DFT results

formula & space group & case & theory & minimum effective mass of holes over all directions at the HSE06 level [mₑ] & HSE06 hole effective mass along the heaviest direction [mₑ] & assured hole DOS mass m_dh calculated with the HSE06 hybrid functional [mₑ] & HSE06 hole complexity factor & assured hole Fermi surface complexity factor (HSE06) & minimum same-k energy spacing between the topmost valence band and the next near the valence band maximum in HSE06 [eV] \\
\hline
Cu2Se2SnTe2Zn & #5 & carriers: holes & DFT-HSE06 & 0.19 & 0.77 & 0.34 & 0.9 & 0.9 & 0.08 \\